{"formula": "AgCr2O8Pa", "sg": "No. 119", "xc": "r²SCAN", "distance between the nearest chromium and oxygen atoms [angstrom]": 1.65, "distance between the nearest protactinium and oxygen atoms [angstrom]": 2.16, "distance between the nearest silver and oxygen atoms [angstrom]": 2.32}
{"formula": "Cl6PuSr", "sg": "No. 148", "xc": "r2SCAN+U", "distance between the nearest plutonium and chlorine atoms [angstrom]": 2.61, "distance between the nearest strontium and chlorine atoms [angstrom]": 2.91}
{"formula": "KCuNiF6", "sg": "Imma", "xc": "r2SCAN+U", "distance between the nearest copper and fluorine atoms [angstrom]": 1.88, "distance between the nearest nickel and fluorine atoms [angstrom]": 1.95, "distance between the nearest potassium and fluorine atoms [angstrom]": 2.80}
{"formula": "Pt9RhTi2", "sg": "No. 123", "xc": "r²SCAN", "distance between the nearest titanium and platinum atoms [angstrom]": 2.69, "distance between nearest platinum atoms [angstrom]": 2.75, "distance between the nearest rhodium and platinum atoms [angstrom]": 2.77}
{"formula": "Br4MnTl", "sg": "No. 2", "xc": "r2SCAN+U+rVV10", "distance between the nearest manganese and bromine atoms [angstrom]": 2.48, "distance between the nearest thallium and bromine atoms [angstrom]": 3.26}
{"formula": "Ba3Ga4Ir2", "sg": "No. 12", "xc": "r²SCAN", "distance between the nearest iridium and gallium atoms [angstrom]": 2.44, "distance between the nearest barium and iridium atoms [angstrom]": 3.28, "distance between the nearest barium and gallium atoms [angstrom]": 3.40}
{"formula": "Ge2MgO6Sn", "sg": "No. 15", "xc": "r²SCAN", "distance between the nearest germanium and oxygen atoms [angstrom]": 1.72, "distance between the nearest magnesium and oxygen atoms [angstrom]": 1.97, "distance between the nearest tin and oxygen atoms [angstrom]": 2.09}
{"formula": "BaGa2Mg5", "sg": "No. 71", "xc": "r²SCAN", "distance between the nearest magnesium and gallium atoms [angstrom]": 2.73, "distance between the nearest barium and gallium atoms [angstrom]": 3.52}
{"formula": "MnCoP2", "sg": "P21/m", "xc": "r²SCAN", "distance between the nearest manganese and phosphorus atoms [angstrom]": 2.22, "distance between the nearest cobalt and phosphorus atoms [angstrom]": 2.23}
{"formula": "Ga3Nb2Ru", "sg": "No. 194", "xc": "r²SCAN", "distance between nearest gallium atoms [angstrom]": 2.50, "distance between the nearest ruthenium and gallium atoms [angstrom]": 2.52, "distance between nearest niobium atoms [angstrom]": 2.89}
{"formula": "S2Ta", "sg": "No. 166", "xc": "r2SCAN+rVV10", "distance between the nearest tantalum and sulfur atoms [angstrom]": 2.47}
{"formula": "BNb4Se5", "sg": "No. 12", "xc": "r²SCAN", "distance between the nearest niobium and boron atoms [angstrom]": 2.17, "distance between the nearest niobium and selenium atoms [angstrom]": 2.57}
{"formula": "Br6K2LiPu", "sg": "No. 14", "xc": "r2SCAN+rVV10", "distance between the nearest lithium and bromine atoms [angstrom]": 2.70, "distance between the nearest plutonium and bromine atoms [angstrom]": 2.86, "distance between the nearest potassium and bromine atoms [angstrom]": 3.26}
{"formula": "Cs2GeS4", "sg": "No. 12", "xc": "r2SCAN+rVV10", "distance between nearest sulfur atoms [angstrom]": 2.08, "distance between the nearest germanium and sulfur atoms [angstrom]": 2.14, "distance between the nearest cesium and sulfur atoms [angstrom]": 3.49}
{"formula": "BiCd2HoO6", "sg": "No. 146", "xc": "r²SCAN", "distance between the nearest bismuth and oxygen atoms [angstrom]": 2.10, "distance between the nearest holmium and oxygen atoms [angstrom]": 2.20, "distance between the nearest cadmium and oxygen atoms [angstrom]": 2.22}
{"formula": "Ag3Al2Ba", "sg": "No. 63", "xc": "r²SCAN", "distance between the nearest silver and aluminum atoms [angstrom]": 2.64, "distance between the nearest barium and silver atoms [angstrom]": 3.42}